Calculated properties

Q: What does r2SCAN give for L10 TiGa?
A: The formation enthalpy is -0.53 eV atom⁻¹.

Q: What does r2SCAN+rVV10 give for BaHfCl6 (space group P42/m, #84)?
A: The mass density is 3.56 g/cm3, the energy relative to competing phases is 17 meV atom⁻¹ and the atomization energy per atom is 4.60 eV atom⁻¹.